* Co3PtSi4 in R3, #146: r2SCAN volumetric mass density 8.76 g/cm3, formation energy with respect to competing phases 140 meV per atom, cohesive energy 5.21 eV/atom, density of states at the Fermi level 0.46 per eV per atom
* CuMg30CrO32 in P4/mmm, #123: r2SCAN+U energy above the ground-state hull 23 meV per atom, volumetric mass density 3.78 g/cm3
* MgRh7 in Fm-3m, #225: r2SCAN mean Bader charge on magnesium atoms 1.63 e, mean Bader charge on rhodium atoms -0.23 e
* YAG (Y3Al5O12) in Ia-3d, #230, titanium at the yttrium position (Ti(Y)): r2SCAN with HSE06 band edges ZPL energy for hole capture by the 0 charge state 3.26 eV, relaxation energy for hole capture in charge state 0 0.88 eV, average vibrational quantum for hole capture by a center of charge 0 70 meV, Huang–Rhys factor (lower bound) for hole capture in the 0 charge state 12.5, classical NMP hole-capture barrier (initial charge state 0) 1.61 eV, emission maximum assuming radiative hole capture by a center of charge 0 2.38 eV
* KSc3Cr2O8(OH)6 in R-3m, #166: r2SCAN mean Bader charge on potassium atoms 0.89 e, mean Bader charge on scandium atoms 2.18 e, mean Bader charge on chromium atoms 2.21 e, mean Bader charge on oxygen atoms -1.11 e, mean Bader charge on hydrogen atoms 0.61 e
* LuNbO4 in P2/c: GW (G₀W₀@r2SCAN) calculated band-gap energy 5.4 eV
* tetragonal garnet CaGeO3: HSE06 calculated band-gap energy 4.6 eV
* A15 Ta3Ge: r2SCAN principal component of the electric field gradient at the tantalum site 4.07 ×10²¹ V/m², tantalum electric field gradient (EFG) asymmetry parameter 0.00, magnitude of the Ta quadrupole coupling constant 312 MHz, max. NQR freq. (Ta) 66.8 MHz, principal component of the electric field gradient at the germanium site 0.00 ×10²¹ V/m²
* a-LaAlO3, copper interstitial defect (Cu(i)), mean across sites: r2SCAN (remark: the same calculation in HSE06 failed its lab check; a learned potential made the glass) E(2+/1+) - E_VBM 0.89 eV, E(1+/0) - E_VBM 3.48 eV, E(0/1-) - E_VBM 2.93 eV, E(1+/1-) - E_VBM 3.20 eV
* La2ScInO6 in P21/c, #14, n-type carriers: HSE06 + SOC peak relaxation-time-normalized power factor at 300 K 6.5 ×10¹⁰ W/(m K² s), peak relaxation-time-normalized power factor at 600 K 18 ×10¹⁰ W/(m K² s), peak relaxation-time-normalized power factor at 900 K 27 ×10¹⁰ W/(m K² s)
* Fe2PtGa in F-43m, #216: r2SCAN stiffness coefficient c11 212 GPa, stiffness coefficient c12 170 GPa, stiffness coefficient c44 111 GPa
* Cs2PbNb6Cl18 in R-3, #148: r2SCAN+rVV10 calculated band-gap energy 1.2 eV